compound, space group, system, functional, remark, result
CuZn/SiO2, -, -, r2SCAN with HSE06 band edges, a learned potential made the glass; doubtful, p-SBH 5.08 eV
Sb2O(SO4)2, P41212, (001) surface, r2SCAN meta-GGA, -, surface ionization potential 7.23 eV